First-principles data

HSE gives F2O2Rb (space group C2/m, monoclinic) a calculated band gap of 0.00 eV. r2SCAN with HSE06's shift predicts that amorphous Ge22In16Te62 (remark: a learned potential made the glass; this method failed a lab check: Tauc gap, between like materials) has a calculated Tauc gap of 0.598 eV. r2SCAN+rVV10 predicts that GeLa4P2 (space group Cmcm, orthorhombic) (remark: the magnetic order is undecided) has a net magnetic moment of 0.12 μB per atom. r²SCAN gives NiPtRhZn (space group I-4m2, tetragonal) an interband ε2 (3 eV) of 14 and an interband ε2 (5 eV) of 6.2.